Computed values

tetragonal CuMnY₂C [#123] / r²SCAN / closest Mn–C contact distance 1.94 Å / closest Y–C contact distance 2.46 Å / closest Y–Cu contact distance 3.13 Å
monoclinic CoZnP₂O₇ [#14] / r2SCAN+U / single-crystal elastic constant C44 59.0 GPa / single-crystal elastic constant C55 60.8 GPa / single-crystal elastic constant C66 48.2 GPa / single-crystal elastic constant C15 -18.3 GPa / single-crystal elastic constant C25 -18.8 GPa / single-crystal elastic constant C35 7.1 GPa
trigonal LaCaKCl₆ [#163] / r2SCAN+rVV10 / cell volume per atom 32 Å³ per atom
tetragonal Mn₂CaP₂ [#139] / r2SCAN+U and HSE06 / band center of the strongest IR absorption 273 1/cm / intensity of the strongest infrared line 1145 km/mol / total integrated IR intensity 2301 km/mol / max. polar LO freq. 327 1/cm